Crystal  Symmetry  Theory  Result
CaZnAsH  P3m1  r2SCAN meta-GGA  cell volume 67.72 Å³; number of atoms in the cell 4; volume per atom 16.93 Å³
A15 V3Ga  Pm-3n  DFT (PBEsol)  cell volume (Z = 2) 105.3 Å³
VW2GeSi5  I4mm  PW91  cell volume 248.3 Å³; number of atoms in the cell 18
C5H3Br2N  Pnma  r2SCAN+rVV10  cell volume (44 atoms) 611.6 Å³
Sr2PtAuGa12  I4/mmm  PET-OMAD-S (machine-learned potential)  cell volume 623.8 Å³; number of formula units Z 2
Ag2PdH4  I4/mmm  DFT (PBE)  cell volume (14 atoms) 152.2 Å³
LiF  -  SCAN  cell volume (8 atoms) 64.36 Å³
CaB2C6  Fmm2  r2SCAN+rVV10  cell volume (Z = 4) 406.1 Å³; volume per atom 11.28 Å³